DFT results

optPBE-vdW predicts that Pt2VSi3 in P-4m2 (remark: another spin order may be lower) has a magnetic moment per formula unit of 0.76 μB. r²SCAN+rVV10 predicts that Au2BaCsSb2 in P-3m1 has a magnetic moment of 0.00 μB per formula unit. r²SCAN+rVV10 gives Tl3La2Cl15 in R32 a magnetic moment of 0.00 μB/formula unit. DFT (PBE) predicts that Y2Sb2TeI in P4/nmm has a total magnetic moment per formula unit of 0.00 μB. HSE06+D3 gives AgI in C2/c a magnetic moment of 0.00 μB per formula unit. DFT (r2SCAN) gives SrLaMnNbO6 in P21 a total magnetic moment per formula unit of 0.00 μB. DFT (r2SCAN) predicts that TiFeCo3Ge2 in R3m has a magnetic moment of 5.00 μB per formula unit. DFT (r2SCAN) predicts that Zr2GeO6 in I41/a has a magnetic moment of 0.00 μB per formula unit. r²SCAN+U+rVV10 predicts that FeSb2O3CF11 in P1 has a magnetic moment of 0.00 μB per formula unit. PBE+U gives SnCo2O5 in C2/c a total spin moment of 0.00 μB per formula unit. WC gives Fe7Mn in Cmmm (remark: another spin order may be lower) a total spin moment per formula unit of 15.85 μB. DFT (r2SCAN) predicts that RuPb7Rb24F48 in P-1 (remark: the magnetic order is undecided) has a magnetic moment of 0.00 μB/formula unit. hybrid DFT (HSE06) gives MnPt3La2Si4 in P-4m2 (remark: other calculations of this phase find no net moment) a magnetic moment per formula unit of 4.13 μB. r²SCAN+rVV10 gives Sn5MnSe6 in C2/m a magnetic moment of 0.00 μB/formula unit. DFT (r2SCAN) predicts that RhMnB2 in P2_1/c has a net moment of 2.98 μB/formula unit. DFT (r2SCAN) predicts that HfLaF7 in P2_1 has a magnetic moment per formula unit of 0.00 μB. DFT (r2SCAN) predicts that Ti3Os4Ge in Im-3m has a net moment of 0.00 μB/formula unit. HSEsol gives MnMgSi in P4/nmm (remark: doubtful: the result may owe much to the strain of another method's geometry; other calculations of this phase find no net moment) a net moment per formula unit of 3.22 μB. B3LYP gives Al2Fe3Si4 in Cmcm a magnetic moment of 0.04 μB per formula unit. r²SCAN+rVV10 predicts that SiCCl4F4 in P-43m has a magnetic moment of 0.00 μB per formula unit. DFT (r2SCAN) gives Mn4Y3CaSrK3O16 in Pm (remark: the magnetic order is undecided) a net moment of 6.00 μB/formula unit. DFT (r2SCAN) gives Bi3PbPt4HfY3 in P-42m a magnetic moment per formula unit of 0.00 μB. DFT (r2SCAN) predicts that NaScHfO4 in Cmc21 has a net moment per formula unit of 0.00 μB. DFT (r2SCAN) predicts that WScN3 in R-3 has a magnetic moment of 0.00 μB/formula unit.